Calculated properties

monoclinic KAcRhO3 [C2/m] / r²SCAN / energy above hull 52 meV/atom / cohesive energy 5.19 eV/atom / states at Fermi level 0.13 per eV per atom / unenhanced Sommerfeld coefficient 1.86 mJ/(mol K²) / density 6.89 g/cm³ / formation energy with spin-orbit coupling -2.131 eV/atom
orthorhombic Mn3Co [Pmmm] / PBEsol+DMFT / electronic heat capacity coefficient γ 25.656 mJ/(mol K²)
hexagonal SrSb [P63/mmc] / r2SCAN+rVV10 / energy above hull 18 meV/atom / cohesive energy 3.51 eV/atom / states at Fermi level 0.25 per eV per atom / unenhanced Sommerfeld coefficient 1.18 mJ/(mol K²) / density 4.73 g/cm³ / formation energy with spin-orbit coupling -1.145 eV/atom
tetragonal Pd2ScO4 [I41/a] / r²SCAN / energy above hull 33 meV/atom / cohesive energy 5.08 eV/atom / states at Fermi level 0.15 per eV per atom / unenhanced Sommerfeld coefficient 2.45 mJ/(mol K²) / density 7.04 g/cm³
orthorhombic Ca2NiRuSn4 [Amm2] / r²SCAN / energy above hull 5 meV/atom / cohesive energy 3.98 eV/atom / states at Fermi level 0.37 per eV per atom / unenhanced Sommerfeld coefficient 6.96 mJ/(mol K²) / density 6.80 g/cm³ / formation energy with spin-orbit coupling -0.463 eV/atom
trigonal silver indium selenide (AgInSe2) [P3m1] / r2SCAN+rVV10 / energy above hull 94 meV/atom / cohesive energy 3.21 eV/atom / states at Fermi level 0.18 per eV per atom / unenhanced Sommerfeld coefficient 1.72 mJ/(mol K²) / density 5.67 g/cm³ [measured: AgInSe2 (I-42d): cohesive energy = 3.122 eV per atom (heat of atomization); AgInSe2 (chalcopyrite, I-42d): density = 5.81 g/cm³ (X-ray)]
MnFeIrGa [F-43m] / r²SCAN / energy above hull 69 meV/atom / cohesive energy 4.75 eV/atom / states at Fermi level 0.46 per eV per atom / unenhanced Sommerfeld coefficient 4.32 mJ/(mol K²) / density 11.66 g/cm³ / formation energy with spin-orbit coupling -0.280 eV/atom
tetragonal Fe2CrCSn [P4/mmm], +3% uniaxial strain along [001] / PBEsol+DMFT / electronic heat capacity coefficient γ 107.15 mJ/(mol K²)
a-Ga17As50Te33 (at.%) / r2SCAN+rVV10 (remark: a learned potential made the glass) / vibrational entropy at 300 K 5.02 k_B per atom / zero-point energy 24.9 meV/atom
Li2ScNpS4 [P2/m] / r²SCAN / energy above hull 42 meV/atom / cohesive energy 4.85 eV/atom / states at Fermi level 0.03 per eV per atom / unenhanced Sommerfeld coefficient 0.48 mJ/(mol K²) / density 4.44 g/cm³ / formation energy with spin-orbit coupling -1.916 eV/atom
tetragonal WCo2Al [P4/mmm] / PBEsol+DMFT / electronic heat capacity coefficient γ 5.880 mJ/(mol K²)
tetragonal Hf3ZrZn2 [P4/mmm] / r²SCAN / energy above hull 59 meV/atom / cohesive energy 4.77 eV/atom / states at Fermi level 0.65 per eV per atom / unenhanced Sommerfeld coefficient 9.24 mJ/(mol K²) / density 10.75 g/cm³ / formation energy with spin-orbit coupling -0.151 eV/atom